Calculated properties

[MACE-MPA-0 (machine-learned potential)] Nb₃WSi₈ in Immm, #71: unit cell volume = 343.0 Å³, number of formula units Z = 2, volume per atom = 14.29 Å³
[DFT-r2SCAN] cubic quadruple perovskite CdMn₇O₁₂: unit cell volume (Z = 2) = 398.0 Å³, volume per atom = 9.950 Å³
[DFT-r2SCAN] TbH3 in C2/m: unit cell volume = 211.9 Å³, number of formula units Z = 6
[DFT-HSE06] CsKLaBiSe₄ in P2/m, #10: unit cell volume (8 atoms) = 270.4 Å³
[GAM] YMnPdGe₂ in I4̄m2, #119: unit cell volume = 186.6 Å³, number of atoms in the cell = 10
[DFT-r2SCAN] InAl₅SbAs₅ in Pm, #6: unit cell volume = 297.2 Å³, number of formula units Z = 1, volume per atom = 24.76 Å³
[r2SCAN+rVV10] Rb₂AgBi in Cmcm, #63: unit cell volume = 614.9 Å³, number of atoms in the cell = 16, volume per atom = 38.43 Å³
[PET-OMat-S (machine-learned potential)] TiRu4Ge3 in I4/mmm: unit cell volume = 224.3 Å³, number of atoms in the cell = 16
[MACE-MPA-0 (machine-learned potential)] Cu₃AgCd₂Si₂S₄Te₄ in C2, #5: unit cell volume = 796.7 Å³, number of formula units Z = 2
[DFT-r2SCAN] TiTa₂B₄ in Immm, #71: unit cell volume (14 atoms) = 141.3 Å³
[r2SCAN+D4] S₄I in P2/c, #13: unit cell volume (Z = 4) = 615.6 Å³, volume per atom = 30.78 Å³
[DFT-r2SCAN] GaSiO3 in P1: unit cell volume (Z = 4) = 297.6 Å³, volume per atom = 14.88 Å³
[DFT-r2SCAN] ScAmSe3 in Cmcm: unit cell volume = 489.2 Å³, number of formula units Z = 4
[DFT-PBE] SnGeSb₂TeSe₄ in Cm, #8: unit cell volume = 531.7 Å³, number of atoms in the cell = 18
[SevenNet-l3i5 (machine-learned potential)] GeSc₂Se₂Te₂ in Imm2, #44: unit cell volume (14 atoms) = 373.5 Å³
[DFT-HSE06] LaY5C3Se3 in Cm: unit cell volume (24 atoms) = 500.0 Å³
[DFT-r2SCAN] MgAl₂O₄ in R3m, #160: unit cell volume (hexagonal axes) = 394.0 Å³, number of formula units Z = 6
[DFT-r2SCAN] Pb₂HfO₄ in P4₂/mbc, #135: unit cell volume = 505.2 Å³, number of atoms in the cell = 28
[DFT (LDA)] SrHgAsH in P3m1, #156: unit cell volume = 79.80 Å³, number of formula units Z = 1
[PET-MAD-S 1.6 (machine-learned potential)] AuInSe2 in P3m1: unit cell volume (Z = 1) = 112.3 Å³
[DFT-PBE] CdPbTe2 in P3m1: unit cell volume = 167.8 Å³, number of atoms in the cell = 4
[DFT-r2SCAN] Nd₂Zr₃N₃ in C2/m, #12: unit cell volume (16 atoms) = 282.9 Å³
[DFT-r2SCAN] WCoB in Pnma: unit cell volume = 121.0 Å³, number of formula units Z = 4, volume per atom = 10.08 Å³
[DFT-r2SCAN] NaLi₃Au₂Bi₂ in Pm, #6: unit cell volume = 182.2 Å³, number of formula units Z = 1, volume per atom = 22.77 Å³
[DFT-r2SCAN] HfZrPdAg in P4mm, #99: unit cell volume = 76.04 Å³, number of atoms in the cell = 4
[revPBE] SnO₂ in P4₂/nmc, #137: unit cell volume (Z = 2) = 72.94 Å³
[EAM (force field)] Mg₄Co in Ibam, #72 (remark: doubtful: it relaxed to a cell whose proportions differ from the given one's by over 8%): unit cell volume (Z = 4) = 417.8 Å³
[DFT-HSE06] Cu₂Al₂Te₃S in C2, #5: unit cell volume (16 atoms) = 402.1 Å³
[PBEsol+D3(BJ)] chalcopyrite AgAlSe₂: unit cell volume = 373.9 Å³, number of atoms in the cell = 16
[DFT-PBEsol] Na₂LiAc₃Sb₃H₃ in R32, #155: unit cell volume (hexagonal axes, 36 atoms) = 789.3 Å³, volume per atom = 21.93 Å³
[DFT-r2SCAN] Li5Mn3F12 in P-1: unit cell volume = 206.8 Å³, number of formula units Z = 1, volume per atom = 10.34 Å³
[DFT-PBE] CuAlCr₄S₈ in F4̄3m, #216: unit cell volume = 989.3 Å³, number of atoms in the cell = 56